{"compound": "HfZrO₃S", "space_group": "Pmm2, #25", "method": "vdW-DF-C09", "volume of the conventional unit cell (6 atoms) [Å³]": 87.64}
{"compound": "α-B", "space_group": "R-3m", "method": "PET-OMAD-S (machine-learned potential)", "volume of the conventional unit cell (hexagonal axes, 36 atoms) [Å³]": 258.0, "volume per atom [Å³]": 7.166}
{"compound": "TiNiCu2", "space_group": "P4/nmm", "method": "EAM (force field)", "remark": "doubtful: it relaxed to a cell whose proportions differ from the given one's by over 8%", "volume of the conventional unit cell (Z = 2) [Å³]": 106.5, "volume per atom [Å³]": 13.32}
{"compound": "InAlO₃", "space_group": "R3c, #161", "method": "SevenNet-0 (machine-learned potential)", "volume of the conventional unit cell (hexagonal axes) [Å³]": 316.8, "number of formula units Z": 6}